First-principles data

| Crystal | Symmetry | Theory | Remark | Result |
|---|---|---|---|---|
| AuRb | P42/mmc, tetragonal | r2SCAN meta-GGA | - | unit-cell volume 623.5 Å³; number of formula units Z 8 |
| Zn3Au2 | P-3m1, trigonal | SOGGA | - | cell volume (Z = 1) 83.53 Å³ |
| wurtzite BeO | P63mc | optB88-vdW | - | volume of the unit cell 27.88 Å³; number of formula units Z 2 |
| AlAg | Cmmm, orthorhombic | r2SCAN meta-GGA | - | unit cell volume 66.97 Å³; number of atoms in the cell 4; volume per atom 16.74 Å³ |
| Fe5V2 | P6/mmm, hexagonal | DFT (PBE) | - | volume of the unit cell 81.48 Å³; number of atoms in the cell 7 |
| TiSnPb2O6 | P4mm, tetragonal | DFT (PBE) | - | conventional cell volume (Z = 1) 138.4 Å³; volume per atom 13.84 Å³ |
| GeSiO4 | Cc, monoclinic | rigid-ion Morse (force field) | doubtful: it relaxed to a cell whose proportions differ from the given one's by over 8% | unit-cell volume 503.7 Å³; number of atoms in the cell 24; volume per atom 20.99 Å³ |
| Bi7Ni4PO24 | Pmm2 | r2SCAN+U | - | volume of the conventional unit cell 434.9 Å³; number of atoms in the cell 36 |
| K3HF2 | P-3m1, trigonal | DFT (PBEsol) | - | unit cell volume 117.4 Å³; number of atoms in the cell 6; volume per atom 19.57 Å³ |
| NiSrO3 | P63mc, hexagonal | PET-OMat-S (machine-learned potential) | - | unit cell volume (10 atoms) 123.8 Å³; volume per atom 12.38 Å³ |
| Ca2ZrPbO6 | C2/m | DFT (PBEsol) | - | cell volume V 267.0 Å³; number of formula units Z 2 |
| RaRbBr3 | Pnma, orthorhombic | r2SCAN meta-GGA | - | unit cell volume 810.0 Å³; number of atoms in the cell 20; volume per atom 40.50 Å³ |
| Pt2Pd3Zn2 | C2/m | r2SCAN meta-GGA | - | unit cell volume (14 atoms) 203.8 Å³ |
| GeSi3 | P2/m, monoclinic | DFT-LDA | - | unit-cell volume 163.5 Å³; number of atoms in the cell 8 |
| Al2Ga2SiGeO10 | P1, triclinic | r2SCAN meta-GGA | - | volume of the unit cell 368.8 Å³; number of formula units Z 2; volume per atom 11.53 Å³ |
| NiMn2O3 | P-3m1, trigonal | DFT (PBEsol) | - | volume of the conventional unit cell 59.06 Å³; number of formula units Z 1; volume per atom 9.843 Å³ |
| NaCl-type InAs | - | r2SCAN meta-GGA | - | unit-cell volume 183.7 Å³; number of atoms in the cell 8 |
| MoWSe4 | P-6m2, hexagonal | SevenNet-0+D3(BJ) (machine-learned potential) | - | volume of the conventional unit cell 120.7 Å³; number of atoms in the cell 6 |
| Sn3WO6 | C2/c | r2SCAN+rVV10 | - | volume of the unit cell 1299 Å³; number of atoms in the cell 80 |
| ZnTi6N4 | Cmcm | r2SCAN meta-GGA | - | cell volume 494.6 Å³; number of formula units Z 4; volume per atom 11.24 Å³ |
| WTi2C2Si | P3m1, trigonal | DFT (PBEsol) | - | unit cell volume (Z = 2) 140.7 Å³ |
| 3R-NbSe2 | R3m, rhombohedral | rev-vdW-DF2 | - | conventional cell volume (hexagonal axes) 196.6 Å³; number of formula units Z 3 |
| ZnRuNb2 | P4/mmm, tetragonal | DFT-LDA | - | volume of the conventional unit cell 61.25 Å³; number of formula units Z 1 |
| ReMo2S5Te | Cm, monoclinic | rVV10 | - | cell volume V 359.0 Å³; number of formula units Z 2; volume per atom 19.94 Å³ |
| Al3Pt2Si | Cmc21, orthorhombic | r2SCAN meta-GGA | - | volume of the unit cell (Z = 4) 389.3 Å³ |
| BiGa2Sb | I-42d, tetragonal | DFT (PBEsol) | - | unit cell volume 481.0 Å³; number of atoms in the cell 16 |
| Zn2AgMgS4 | Ama2, orthorhombic | DFT (PBEsol) | - | volume of the conventional unit cell 662.2 Å³; number of atoms in the cell 32 |
| MgB2O4 | P21/c, monoclinic | r2SCAN meta-GGA | - | unit cell volume 443.5 Å³; number of formula units Z 8; volume per atom 7.920 Å³ |
| BePt6Ir2Si3 | Cmmm, orthorhombic | r2SCAN meta-GGA | - | cell volume V (Z = 2) 352.8 Å³ |
| HfSiO4 | Cmmm, orthorhombic | DFT (PBE) | - | cell volume V 124.3 Å³; number of formula units Z 2; volume per atom 10.35 Å³ |
| Al4GaP2N3 | C2, monoclinic | PET-OMAD-S (machine-learned potential) | - | volume of the conventional unit cell (Z = 2) 275.9 Å³ |
| CsCl-type PdSc | - | DFT-LDA | - | cell volume V 33.68 Å³; number of atoms in the cell 2 |